Computed values

According to HSE06 with spin-orbit coupling, tetragonal lead lanthanum telluride PbLa₂Te₄ (I4̄2d) has a CB-edge spin splitting Δ_c from HSE06 of 34 meV, a HSE06+SOC band gap of 1.28 eV, a VBM spin splitting (HSE06) of 0.000 meV, a HSE06 lowest direct band gap minus fundamental band gap, both including spin–orbit coupling of 0.01 eV and a valence-band-edge valley splitting calculated with HSE06 of 0.000 meV.